Formula, Space group, Functional, Result
triclinic TlNp2Br8 (thallium neptunium bromide), No. 2, r2SCAN+U, site moments (Np) 3.45 μB
Tl2Mn2InSe6, C2/m, r2SCAN+rVV10, site moments (Mn) 3.72 μB; site moments (In) 0.04 μB
tetragonal Hf-Mn-Ni compound Hf3MnNi12, No. 123, r²SCAN, site moments (Mn) 3.72 μB
orthorhombic Ti3SnH2 (titanium tin hydride), No. 40, r²SCAN, site moments (Sn) -0.03 μB
K2MgU2Se6, C2/m, r2SCAN+rVV10, site moments (U) 2.03 μB
tetragonal Fe2CoGe (iron cobalt germanide), No. 123, r²SCAN, site moments (Fe) 2.88 μB; site moments (Co) 1.81 μB; site moments (Ge) -0.08 μB
cubic Ba2UVS6 (barium uranium vanadium sulfide), No. 225, r²SCAN, site moments (U) 1.26 μB; site moments (V) 1.56 μB; site moments (S) -0.06 μB
monoclinic Y2Hf4Al3N3 (yttrium hafnium aluminum nitride), No. 15, r²SCAN, site moments (Y) 0.03 μB
Ca5Pt, C2/m, r²SCAN, site moments (Pt) -0.07 μB
Ce3NCl3, P21/m, r²SCAN, site moments (N) -0.06 μB
CsKUS3, C2/c, r2SCAN+rVV10, site moments (U) 1.82 μB